Calculated properties

According to DFT (r2SCAN), tetragonal VRh$_{2}$ (I4/mmm) has a Debye characteristic temperature from elastic data of 416.5 K. At the PET-OMat-S (machine-learned potential) level, tetragonal CaCu$_{2}$P (I$\bar{4}$m2) shows a bulk modulus B of 73 GPa. According to DFT (r2SCAN), rhombohedral FrSeF$_{6}$ (R$\bar{3}$m) has a m$_{e}$* (DOS) of 4.5 m_e, a conduction band effective density of states N$_{c}$ at room temperature of 2.4e+20 cm^-3, a separation between the lowest conduction band and the next one of the same spin of 4.69 eV, a valence-band hole effective mass of 24 m_e, a m$_{h}$* (DOS) of 21 m_e and an effective density of states in the valence band at room temperature of 2.3e+21 cm^-3. According to DFT (r2SCAN), monoclinic IrGe$_{2}$ (001) (C2/m) (top layer Ge, then Ir) has a perpendicular relaxation of the outermost germanium atoms away from the slab's central plane of -0.10 angstrom. At the DFT (PBEsol) level, cubic AlN (Fm$\bar{3}$m) (biaxial ε$_{∥}$ = -2%, (110) plane) shows a wavenumber of the lowest-lying optical phonon at the Brillouin zone centre (negative if imaginary) of 485.3 1/cm, a ⟨ε$_{∞}$⟩ of 5.052, an average lattice thermal conductivity at room temperature of 106.6 W m-1 K-1, an average lattice thermal conductivity of the isotopically pure crystal at room temperature of 106.7 W m-1 K-1 and a mean long-wavelength refractive index of 2.248. Experimentally, unstrained AlN (P63mc) has an electronic permittivity of 4.6 and a refractive index of 2.043 (extrapolated to infinite wavelength). Experimentally, unstrained AlN (wurtzite, P63mc) has a thermal conductivity of 2.85 W/(cm K) (300 K, highest measured value). At the DFT (r2SCAN) level, tetragonal Y$_{2}$Hf$_{3}$Ge$_{4}$ (P4$_{1}$2$_{1}$2) shows a formation energy of -0.90 eV/atom. According to hybrid DFT (HSE06), orthorhombic MgYPdSi$_{2}$ (F222) has an average volume per atom of 17.8 Å³/atom. At the DFT (r2SCAN) level, a (110) film of MnNi2Al3 (about 8 Å thick, with Ga for the outermost Al) shows a WF of 4.75 eV.